Computed values

crystal  symmetry  method  remark  mean electron mass [m_e]
Sr2ZrPbO6  R3  r2SCAN  doubtful  0.47